First-principles data

| formula | space group | case | method | remark | surface energy γ [J m⁻²] |
|---|---|---|---|---|---|
| SrP | P-62m, no. 189 | (11-21) surface | r2SCAN+rVV10 | may be polar | 0.97 |
| Ag3TbTe3 | R-3, no. 148 | (2-1-16) surface | r2SCAN+rVV10 | - | 0.51 |
| beta1-NiZn | P4/mmm | (100) surface, no spin | DFT-r2SCAN | - | 2.03 |
| P4Se4 | P21/c, no. 14 | (100) surface | r2SCAN+rVV10 | - | 0.17 |
| calcite-type ScBO3 | R-3c | (01-12) surface | DFT-r2SCAN | - | 1.13 |
| Ti5Ga4 | P63/mcm | (10-11) surface | DFT-r2SCAN | - | 1.78 |
| Ti5TlSe8 | C2/m, no. 12 | (100) surface, outermost layer Se, subsurface Ti | DFT-r2SCAN | - | 0.67 |
| Al3Pt2Sr2 | C2/m, no. 12 | (100) surface, 14.6 Å slab | r2SCAN+SOC | doubtful: it includes the strain energy of another functional's geometry | 1.08 |
| SnInMn2Ti4 | P-4m2, no. 115 | (100) surface | DFT-r2SCAN | - | 1.42 |
| CuPtLa2Ge4 | Amm2, no. 38 | (010) surface, 10.9 Å slab | DFT-PBEsol | - | 1.24 |
| NiCoCr4S8 | F-43m | (310) surface, ending in half a plane of Cr2S4 over 2 S | DFT-r2SCAN | - | 0.97 |
| Cu3SeCl2 | Imm2, no. 44 | (051) surface | DFT-r2SCAN | - | 0.19 |
| Bi6Ba2O8Se3 | P-4m2, no. 115 | (001) surface | r2SCAN+rVV10 | - | 0.53 |
| cubic PtBaAs | - | (210) surface | DFT-r2SCAN | - | 0.63 |
| InMoZr2 | P4/mmm, no. 123 | (001) surface | DFT-r2SCAN | - | 1.47 |
| ZnMn2C | P63/mmc, no. 194 | (10-10) surface, 7.3 Å slab | DFT-r2SCAN | - | 2.05 |